Compound  Space group  System  Method  Remark  Result
Cd(0001) on Mo2C(111) (ζ-Fe2N structure)  -  -  r2SCAN+rVV10  -  work of separation 2.29 J/m²; work of adhesion (at most twice the metal's surface energy) 0.92 J/m²; contact angle 0 degrees; spacing 1.54 Å
Rb2Co3F8  C2/m  -  HSE06  -  calculated least direct gap 4.91 eV
RbBaAsS4  P21/m  -  r2SCAN+rVV10  -  nearest neighbours (As–S) 2.15 Å; nearest neighbours (Ba–S) 3.13 Å; nearest neighbours (Rb–S) 3.39 Å
CuInS2(101) on an AgGaS2(101) substrate  -  -  r2SCAN+rVV10 with HSE06 band edges  not checked against measurements  valence offset (film less substrate) 0.55 eV; conduction offset (film less substrate) -0.53 eV
TcBr3Cl  Cc  -  r2SCAN+rVV10  -  electron effective mass 9.10 m_e
InO  I4/mmm  -  r²SCAN  -  lattice thermal conductivity in its best direction at 300 K by the Boltzmann equation in r2SCAN 25.16 W/(m K)
Cu2Cr3SbS8  R-3m  -  r²SCAN  -  elastic constant (C11) 156 GPa; elastic constant (C12) 59.9 GPa; elastic constant (C13) 56.0 GPa; elastic constant (C33) 180 GPa; elastic constant (C44) 45.6 GPa; elastic constant (C14) 7.6 GPa
Cs3PbBi2  Ibam  -  r2SCAN+rVV10  -  plasma frequency 1.58 eV; rms Fermi velocity 3.27 ×10⁵ m/s; resistivity times mean free path 66.8 ×10⁻¹⁶ Ω m²; lowest plasma frequency 0.57 eV; highest plasma frequency 2.42 eV; resistivity times mean free path along best axis 30.0 ×10⁻¹⁶ Ω m²
Sr2Ni6Sn  C2/m  -  GGA-PBEsol  -  bulk modulus 96 GPa
GaAl3N4  Cm  N on Ga's site  r2SCAN with HSE06 band edges  -  unpaired electrons (charge +2) 0.00; unpaired electrons (charge +1) 1; unpaired electrons (charge 0) 0.00; unpaired electrons (charge -1) 1; unpaired electrons (charge -2) 0.00; unpaired electrons (charge -3) 1
La3Sn  I4/mmm  -  r²SCAN  -  field gradient Vzz (Sn) 7.03 ×10²¹ V/m²; field gradient's asymmetry (Sn) 0.00
MgScRhPt  P4_2/mmc  -  HSE12s  -  calculated band gap 0.00 eV
ZrCoPdAl  F-43m  -  r²SCAN  -  states at the Fermi level per eV per atom of its element (Zr 4d) 0.53; states at the Fermi level per eV per atom of its element (Co 3d) 0.23; states at the Fermi level per eV per atom of its element (Pd 4d) 0.22; states at the Fermi level per eV per atom of its element (Al 3p) 0.26
MgSe0.756Te0.244  F-43m  statistically disordered mixed crystal  r2SCAN+rVV10  -  formation energy -1.33 eV/atom
Sc2Ni2Cu  C2/c  -  r²SCAN  -  mean Bader basin volume (Sc) 11.3 Å³; mean Bader basin volume (Ni) 17.9 Å³; mean Bader basin volume (Cu) 17.6 Å³
Sr3Co2RuO9  P1  -  HSE06  -  calculated band gap 0.80 eV